{"compound": "PdHf2Sb3", "space_group": "P-4m2", "method": "PBEsol + spin-orbit coupling", "electrical resistivity at 300 K [μΩ·cm]": 43.0}
{"compound": "NiW2B2", "space_group": "Immm", "method": "DFT-r2SCAN", "electrical resistivity at 300 K [μΩ·cm]": 24.0}